Simulation summary

hybrid DFT (HSE06) run on Rb2Sr2AsSb in P4mm, #99 finished: conventional cell volume = 258.0 Å³, number of formula units Z = 1
PET-OMat-S (machine-learned potential) run on AgIrZn2 in I-4m2 finished: conventional cell volume = 120.8 Å³, number of formula units Z = 2, volume per atom = 15.10 Å³
r2SCAN+rVV10 run on Cs2KScBr6 in Fm-3m, #225 finished: conventional cell volume = 1471 Å³, number of atoms in the cell = 40
DFT (r2SCAN) run on Cd2Al2Te5 in Imm2, #44 finished: conventional cell volume = 612.7 Å³, number of atoms in the cell = 18